DFT results

NbMoCu2Al4 (space group P-4m2) / HSE / average DOS within approximately ±0.2 eV of the Fermi level 0.407 states/eV per atom
CuSnP (space group P$\bar{6}$2m, No. 189) / GGA-PBEsol / average DOS within approximately ±0.2 eV of the Fermi level 0.214 states/eV per atom